Formula & Space group & Method & Average distance from P to its 4 nearest neighbors [Å] & Average distance from Sb to its 4 nearest neighbors [Å] \\
\hline
In$_{8}$Ga$_{4}$Sb$_{5}$P$_{7}$ & C2, monoclinic & DFT (r2SCAN) & 2.531 & 2.734 \\